HSE06 run on Mg₇V₉O₁₆ in P1̄, No. 2 finished: largest atomic moment = 2.18 μB, magnetisation = 0.11 T, lead of parallel spins over the best other order = -276 meV per magnetic atom